First-principles data

According to r²SCAN+U, Zn2Mn(PO4)2 (P21/c) (at 300 K) has a frequency below which heat is carried in 100 nm grains (50%) of 59 cm-1 and a frequency below which heat is carried in 100 nm grains (90%) of 190 cm-1.